DFT results

Task: estimate the PET-OMAD-S (machine-learned potential) result for ZrMoNb2N4 in P-6m2.
Answer: formation energy -1.2 eV/atom

Task: estimate the r²SCAN+U result for Li2CoCrO4 in No. 156.
Answer: formation energy -2.0 eV/atom

Q: What does DFT-PBEsol give for TaRe in No. 129?
A: The formation energy is -0.1 eV/atom.

Q: What does DFT-r2SCAN give for CaNiCd2 in No. 63?
A: The formation energy is -0.2 eV/atom.